Calculated properties

KYP4O12 (P21) was studied in r2SCAN, where its dimensionless Fröhlich coupling strength for electrons equals 2.90, its electron polaron stabilization energy equals 180 meV, its polaronic electron mass equals 1.0 mₑ, its hole Fröhlich coupling constant equals 8.65 and its ⟨ħω_LO⟩ equals 59 meV.
Within r2SCAN, Al2O3 (Pbcn) is found to have a dimensionless Fröhlich coupling strength for electrons of 1.62, an electron polaron stabilization energy of 172 meV, a polaronic electron mass of 0.52 mₑ, a hole Fröhlich coupling constant of 4.67, an E_b (hole polaron) of 524 meV and a ⟨ħω_LO⟩ of 104 meV.
Within r2SCAN+rVV10 and r2SCAN, monoclinic AgBiO2 (P2_1/m, No. 11) is found to have a dimensionless Fröhlich coupling strength for electrons of 1.25, an electron polaron stabilization energy of 55 meV, a polaronic electron mass of 0.60 mₑ and a ⟨ħω_LO⟩ of 43 meV.
Within r2SCAN+rVV10 and r2SCAN, monoclinic Cs2Se4Si (C2/m, No. 12) is found to have a dimensionless Fröhlich coupling strength for electrons of 4.81, an electron polaron stabilization energy of 74 meV and a ⟨ħω_LO⟩ of 14 meV.